Calculations on CuGeLa (P-6m2) with r2SCAN yield a mean Bader basin volume (La) of 22.9 Å³, a mean Bader basin volume (Cu) of 18.3 Å³ and a mean Bader basin volume (Ge) of 25.0 Å³.

With r2SCAN, we obtain for Cs2Nb3NpO12 (R-3m) an energy of formation of -2.8 eV per atom.

With r2SCAN+rVV10, we obtain for Ca3SnO(110) (Pm-3m)/Rb2S(111) (Fm-3m) a work of separation of 0.63 J/m², a shortest distance across of 2.71 Å and an interface dipole of 1.48 eV.

Calculations on AcAlO5Sr2 (I4/mcm) with r2SCAN shifted to the HSE06 gap yield an onset of direct absorption at 1 per μm of 6.11 eV, a theoretical onset above band gap of 0.38 eV, an onset of direct absorption at 10 per μm of 6.71 eV, a direct absorption at 589 nm of 0.00 per μm and an efficiency of an ideal solar cell 0.5 μm thick by direct absorption of 0.0 %.

With r2SCAN+SOC, we obtain for Hf3Ir5B2 (P4/mbm) (remark: The undoped crystal's own electrons and holes change the coefficient by 10 μV/K or more up to 10²¹ per cm³ at 300 K, up to 10²¹ at 600 K and up to 10²¹ at 900 K, and the second set's often at heavier doping and lower temperature too. Those values, of which some even have their sign reversed, hang on the overlap, and on giving electrons and holes the same relaxation time. r2SCAN can close a real gap. HSE06 gives these bands no gap) a undoped Seebeck coefficient with scattering by density of states (300 K) of 8 μV/K, a undoped Seebeck coefficient with scattering by density of states (600 K) of 12 μV/K and a undoped Seebeck coefficient with scattering by density of states (900 K) of 12 μV/K.

Calculations on TlAgHfS3 (P21/m) with r2SCAN yield a hole mass (along b) of 0.49 m_e and a hole mass (along [101]) of 1.4 m_e.

Calculations on an aluminum interstitial (Al_{i}) in AlN2Sc (Pmc21) with HSE06 (remark: further charges may be stable) yield a transition level above valence band (+3/+2) of 3.04 eV, a transition level below conduction band (+3/+2) of 1.18 eV, a transition level above valence band (+2/+1) of 3.41 eV, a transition level below conduction band (+2/+1) of 0.81 eV, a transition level above valence band (+1/0) of 4.18 eV and a transition level below conduction band (+1/0) of 0.04 eV.

With r2SCAN+U, we obtain for Al2GeNiO6 (R3) a rms displacement along one axis at 298 K (Ni) of 0.057 Å, a rms displacement along one axis at 298 K (Al) of 0.057 Å, a rms displacement along one axis at 298 K (Ge) of 0.050 Å and a rms displacement along one axis at 298 K (O) of 0.060 Å.

Calculations on a zinc interstitial (Zn_{i}) in CdTe4Zn3 (P-43m) with r2SCAN+rVV10 with HSE06 band edges yield a zero phonon line (hole capture at charge +1) of 1.15 eV, a relaxation energy (hole capture at charge +1) of 0.30 eV, an emission peak if radiative (hole capture at charge +1) of 0.86 eV and an emission width at 300 K (hole capture at charge +1) of 0.30 eV.

With r2SCAN+rVV10 with HSE06 band edges, we obtain for a substitutional iron impurity at the silicon site (Fe_{Si}) in SSeSi (P21/c) a zero phonon line (electron capture at charge 0) of 2.44 eV, a relaxation energy (electron capture at charge 0) of 0.37 eV, a mean phonon energy (electron capture at charge 0) of 38 meV, a lower bound on the Huang Rhys factor (electron capture at charge 0) of 9.7, a classical barrier to nonradiative capture (electron capture at charge 0) of 2.92 eV and an emission peak if radiative (electron capture at charge 0) of 2.07 eV.

With r2SCAN shifted to the HSE06 gap, we obtain for F2KNO (Pnma) a refractive index at long wavelengths of 1.58, an electronic permittivity of 2.51, a refractive index at 589 nm of 1.62, a birefringence at long wavelengths of 0.123, a birefringence at 589 nm of 0.139 and a Abbe number of 22.

With MACE-MPA-0 (machine-learned potential), we obtain for N4TaW3 (C2) a shear modulus (Hill average) of 130.2 GPa, a Young's modulus (Hill average) of 347.0 GPa, a highest zone-centre vibration of the computed cell of 441.2 cm⁻¹, an energy of mixing from WN and TaN in the I41md structure of 1.736 meV/atom, a Poisson's ratio (Hill average) of 0.332 and a longitudinal speed of sound in a polycrystal of 5.716 km/s.

With r2SCAN+rVV10, we obtain for Au2InGeTe4 (I-4) a states at the Fermi level of 0.46 per eV per atom.

Calculations on F4LiO2Re (P-421m) with r2SCAN+rVV10 yield an energy above hull of 0.0 meV/atom, a cohesive energy of 4.81 eV/atom, a density of 5.29 g/cm³ and a formation energy with spin-orbit coupling of -2.443 eV/atom.

Calculations on Rb2CuAuS2 (C2/m) with r2SCAN+SOC yield a valence spin splitting of 0.00 meV, a valence spin splitting coefficient α of 0.00 eV Å, a conduction spin splitting of 0.00 meV and a conduction spin splitting coefficient α of 0.00 eV Å.

With r2SCAN, we obtain for RbBiCu2F8 (I422) a distance to the next valence band of its spin of 0.00 eV.